r2SCAN meta-GGA predicts that Cu2SiTe2Se (Cmc2_1) has an elastic constant (C44) of 20.0 GPa, an elastic constant (C55) of 25.0 GPa and an elastic constant (C66) of 29.9 GPa.

r2SCAN meta-GGA gives Pd4In3Ga4 (Immm) a plasma frequency of 5.64 eV, a rms Fermi velocity of 8.12 ×10⁵ m/s, a resistivity times mean free path of 13.7 ×10⁻¹⁶ Ω m², a lowest plasma frequency of 5.20 eV, a highest plasma frequency of 6.04 eV and a resistivity times mean free path along best axis of 12.9 ×10⁻¹⁶ Ω m².

r²SCAN+rVV10 gives TiSnS2 (P3m1) a states at the Fermi level of 0.59 per eV per atom.

DFT (PBEsol) gives In2Al3As3P2 (R3m) (+0.5% biaxial strain in the (0001) plane) a volume of 24.0 Å³/atom.

r2SCAN meta-GGA gives Zn2(HPO3)2·5H2O (P-1) an elastic constant (C11) of 45.1 GPa, an elastic constant (C12) of 15.3 GPa, an elastic constant (C13) of 15.3 GPa, an elastic constant (C22) of 41.6 GPa, an elastic constant (C23) of 20.9 GPa and an elastic constant (C33) of 65.3 GPa.

r²SCAN with HSE06 band edges gives the gallium nitride (0001)–scandium monosilicide interface (remark: this method failed its lab check) an electron barrier of 1.09 eV and a hole barrier of 2.06 eV.

r²SCAN with HSE06 band edges gives a Ti_Nb center in cation-ordered rock-salt lithium orthoniobate (remark: further charges may be stable) a zero phonon line (electron capture at charge 0) of 4.37 eV, a relaxation energy (electron capture at charge 0) of 1.05 eV, a mean phonon energy (electron capture at charge 0) of 69 meV, a lower bound on the Huang Rhys factor (electron capture at charge 0) of 15.3, a classical barrier to nonradiative capture (electron capture at charge 0) of 2.62 eV and an emission peak if radiative (electron capture at charge 0) of 3.32 eV.

SevenNet-l3i5 (machine-learned potential) predicts that MnCo2Sn (Fm-3m) (-1.5% uniaxial strain along [110]) has an energy relative to the unstrained cell of 0.524 meV/atom and a uniaxial stress, positive in tension of -0.746 GPa.

HSE06 hybrid DFT gives the ZnAl(110) surface (P4/mmm) (film 7.9 angstroms in thickness) (remark: doubtful) a density of states within about 0.2 eV of the Fermi level of 0.283 states/eV per atom.

r2SCAN meta-GGA predicts that Nb2FePd (P4/mmm) has a Curie Weiss temperature of 275 K.

r²SCAN + spin-orbit coupling gives BaSrAg2P2 (P-3m1) (remark: The undoped crystal's own electrons and holes change the coefficient by 10 μV/K or more up to 10¹⁹ per cm³ at 600 K and up to 10¹⁹ at 900 K, and the second set's often at heavier doping and lower temperature too. Those values hang on the gap, and on giving electrons and holes the same relaxation time. r2SCAN usually makes a gap too narrow. HSE06 gives these bands a gap of 0.72 eV) a undoped carriers of each sign (300 K) of 1.5e+16 per cm³, a undoped carriers of each sign (600 K) of 1.8e+18 per cm³ and a undoped carriers of each sign (900 K) of 1.2e+19 per cm³.

r²SCAN+rVV10 gives In2SnSe4 (C2/m) an interband ε2 (0.5 eV) of 0.03, an interband ε2 (0.75 eV) of 0.67, an interband ε2 (1 eV) of 6.4, an interband ε2 (1.25 eV) of 8.4, an interband ε2 (1.5 eV) of 6.6 and an interband ε2 (2 eV) of 5.8.

r²SCAN+rVV10 with HSE06 band edges gives a Pb_Bi center in bismuthinite (bismuth(III) sulfide) (Pnma) (4c site at fractional coordinates (0.01, 0.25, 0.17), growth optimized for forming this defect) (remark: further charges may be stable) a formation energy with Fermi level at valence band top (charge +3) of -0.96 eV, a formation energy with Fermi level at valence band top (charge +2) of -0.52 eV, a formation energy with Fermi level at valence band top (charge +1) of -0.16 eV, a formation energy with Fermi level at valence band top (charge 0) of 1.17 eV and a formation energy with Fermi level at valence band top (charge -1) of 1.28 eV.

r2SCAN meta-GGA gives NaBaIr (R-3m) an electrons per atom (filled shells, Ba 5p) of 6.0, a band centre from the Fermi level (filled shells, Ba 5p) of -13.85 eV, an electrons per atom (filled shells, Ir 5d) of 8.2 and a band centre from the Fermi level (filled shells, Ir 5d) of -2.71 eV.

rVV10 predicts that Hf2S3Te (Pm) has a bulk modulus of 32 GPa.

r²SCAN+rVV10 gives strontium arsenide (P-3m1) an isochoric specific heat at 298 K of 0.294 J/(g K).

HSE06 hybrid DFT gives LaYCN2O2 (P3m1) (at 20 GPa) a volume of 13.4 Å³/atom.

r2SCAN meta-GGA predicts that MnNi2Rh3 (Cmmm) has a quadrupole coupling size (Ni) of 1.96 MHz and a highest NQR line (Ni) of 0.984 MHz.

DFT (PBEsol) predicts that Mg2SiGeSe6 (R3) has a lowest optical phonon at the zone centre (negative if imaginary) of 88.10 cm⁻¹.

HSE06 hybrid DFT gives RuNiCoGa (F-43m) a net moment of 0.74 μB/atom.

HSE06 hybrid DFT predicts that LiMo3O8 (C2/m) has a theoretical band gap of 2.26 eV.

r2SCAN meta-GGA predicts that NdSb5O12 (R-3m) has an energy of formation of -1.86 eV/atom.

r2SCAN meta-GGA predicts that AsSO5 (P-1) has an energy above hull of 99 meV/atom, a cohesive energy of 3.98 eV/atom and a density of 3.63 g/cm³.

HSE06 + spin-orbit coupling predicts that hole transport in Na2UTe2O10 (C2/m) (remark: The holes are so heavy that they may hop rather than move in bands, which the calculation assumes) has a highest power factor over relaxation time (300 K) of 11 ×10¹⁰ W/(m K² s), a highest power factor over relaxation time (600 K) of 12 ×10¹⁰ W/(m K² s) and a highest power factor over relaxation time (900 K) of 12 ×10¹⁰ W/(m K² s).